Formula & Space group & Case & Functional & Remark & Result \\
\hline
chalcopyrite zinc tin arsenide & I-42d, No. 122 & +1.5% biaxial strain in the (001) plane & N12 & - & E_strained − E_unstrained 2.832 meV/atom; mean in-plane normal stress in the tension-positive convention 1.279 GPa \\
orthorhombic strontium hafnate & Cmcm, No. 63 & -1.5% biaxial strain in the (001) plane & optB88-vdW & - & E_strained − E_unstrained 5.768 meV/atom; mean in-plane normal stress in the tension-positive convention -4.576 GPa \\
La3Y3P2As4 & C2 & +1.5% uniaxial strain along [010] & SevenNet-0 (machine-learned potential) & - & E_strained − E_unstrained 1.346 meV/atom; longitudinal stress in uniaxial tension (+) or compression (−) 1.089 GPa \\
Pb2SSe & - & two-dimensional crystal, +0.8% biaxial strain in its plane & r²SCAN & - & E_strained − E_unstrained 1.094 meV/atom; average in-plane stress (tensile positive) 0.494 N/m \\
Sn3Si2 & R-3m & -2% biaxial strain in the (0001) plane & GFN1-xTB (tight binding) & - & E_strained − E_unstrained 6.178 meV/atom; mean in-plane normal stress in the tension-positive convention -1.731 GPa \\
hexagonal FeGe & P6/mmm & +1.6% uniaxial strain along [11-20] & r²SCAN & doubtful & E_strained − E_unstrained 2.365 meV/atom; longitudinal stress in uniaxial tension (+) or compression (−) 3.141 GPa \\
tetragonal ZrSnS4 & P-4m2, No. 115 & -3% uniaxial strain along [001], other dimensions held & r²SCAN & - & E_strained − E_unstrained 4.878 meV/atom; longitudinal stress in uniaxial tension (+) or compression (−) -2.123 GPa \\
tetragonal PtPdNi2Si2 & P4mm, No. 99 & -0.8% uniaxial strain along [001] & MACE-MPA-0 (machine-learned potential) & - & E_strained − E_unstrained 0.540 meV/atom; longitudinal stress in uniaxial tension (+) or compression (−) -1.683 GPa \\
rhombohedral Ti3MoC3N & R3m, No. 160 & -2.25% biaxial strain in the (10-10) plane, other dimensions held & r²SCAN & doubtful & E_strained − E_unstrained 24.13 meV/atom \\
zinc-blende mercuric telluride & - & -4.5% biaxial strain in the (001) plane & LDA & - & E_strained − E_unstrained 19.21 meV/atom; mean in-plane normal stress in the tension-positive convention -2.087 GPa \\
NbPt5Zn2 & I4/mmm & -3% biaxial strain in the (001) plane & MACE-MPA-0 (machine-learned potential) & - & E_strained − E_unstrained 24.73 meV/atom; mean in-plane normal stress in the tension-positive convention -9.283 GPa \\
trigonal MgHgZn2Te4 & P3m1, No. 156 & -3% biaxial strain in the (0001) plane, other dimensions held & GGA-PBEsol & - & E_strained − E_unstrained 18.29 meV/atom; mean in-plane normal stress in the tension-positive convention -3.375 GPa \\
Bi2O2S & P-3m1 & -1% biaxial strain in the (0001) plane & PET-OMat-S (machine-learned potential) & - & E_strained − E_unstrained 1.574 meV/atom; mean in-plane normal stress in the tension-positive convention -1.379 GPa \\
cubic manganese hexafluorozirconate & - & +0.5% biaxial strain in the (001) plane & PET-OMat-S (machine-learned potential) & - & E_strained − E_unstrained 0.483 meV/atom; mean in-plane normal stress in the tension-positive convention 0.842 GPa \\
α-Bi2SeO5 & Aem2 & -0.8% biaxial strain in the (100) plane & rVV10 & - & E_strained − E_unstrained 0.723 meV/atom; mean in-plane normal stress in the tension-positive convention -0.889 GPa \\
trigonal Sc2GaN3 & P-3m1, No. 164 & -0.5% biaxial strain in the (0001) plane & r²SCAN & - & E_strained − E_unstrained 0.989 meV/atom; mean in-plane normal stress in the tension-positive convention -2.662 GPa \\
orthorhombic CdZn3SeTe3 & Amm2, No. 38 & +1% biaxial strain in the (010) plane & r²SCAN & - & E_strained − E_unstrained 1.647 meV/atom; mean in-plane normal stress in the tension-positive convention 0.917 GPa \\
BaCuO2 & Cmmm & +0.8% uniaxial strain along [010] & PET-MAD-S 1.6 (machine-learned potential) & - & E_strained − E_unstrained 0.670 meV/atom; longitudinal stress in uniaxial tension (+) or compression (−) 1.735 GPa \\
trigonal Cd6S2SeTe3 & P3m1, No. 156 & +2% uniaxial strain along [0001] & r²SCAN & - & E_strained − E_unstrained 2.116 meV/atom; longitudinal stress in uniaxial tension (+) or compression (−) 1.204 GPa \\
monoclinic In3Ga4P6As & Cm, No. 8 & -2.25% biaxial strain in the (100) plane, other dimensions held & PET-MAD-S 1.6 (machine-learned potential) & - & E_strained − E_unstrained 12.84 meV/atom; mean in-plane normal stress in the tension-positive convention -4.193 GPa \\
tetragonal tungstic oxide & P-42_1m, No. 113 & +1% biaxial strain in the (110) plane & GGA-PBEsol & - & E_strained − E_unstrained 1.944 meV/atom; mean in-plane normal stress in the tension-positive convention 2.446 GPa \\
Mg4CdZnO6 & P-3m1 & -2.4% uniaxial strain along [0001], other dimensions held & GGA-PBEsol & - & E_strained − E_unstrained 6.101 meV/atom; longitudinal stress in uniaxial tension (+) or compression (−) -7.834 GPa \\
cubic Ti3Te & Pm-3n, No. 223 & +1% uniaxial strain along [001] & PET-MAD-S 1.6 (machine-learned potential) & - & E_strained − E_unstrained 1.010 meV/atom; longitudinal stress in uniaxial tension (+) or compression (−) 1.851 GPa \\
orthorhombic SmNi2P2 & Fmmm, No. 69 & +3% biaxial strain in the (001) plane, other dimensions held & SevenNet-l3i5 (machine-learned potential) & - & E_strained − E_unstrained 23.42 meV/atom; mean in-plane normal stress in the tension-positive convention 7.962 GPa \\